Calculated properties

tetragonal CdS2Zn (P-4m2)
functional: HSE06
total spin moment per formula unit: 0.00 μB

monoclinic HIS (P2_1)
functional: r2SCAN+rVV10
total magnetic moment: 0.00 μB per formula unit

tetragonal Al3BaSn (I4mm)
functional: PBEsol
total magnetic moment per formula unit: 0.00 μB

tetragonal Al2MnNi (P4/mmm)
functional: r2SCAN
magnetic moment: 2.8 μB per formula unit

orthorhombic BaCuSe3Ti (Cmcm)
functional: r2SCAN
total spin moment: 1.00 μB/formula unit

cubic FeNi (Pm-3m)
functional: HISS
total magnetic moment: 4.13 μB per formula unit

monoclinic Cu2Ge3I12Zn2 (C2/m)
functional: r2SCAN+rVV10
magnetic moment: 0.00 μB/formula unit

tetragonal CoF6K2Mg (P4/mmm)
functional: r2SCAN
total magnetic moment per formula unit: 0.00 μB